rev-vdW-DF2 gives Ga8SbBr8Cl7 [P1] a unit cell volume (Z = 1) of 731.8 Å³. r2SCAN+U predicts that trigonal Cl₆MgPuTl [No. 163] has a volume of the unit cell of 562.9 Å³ and a number of formula units Z of 2.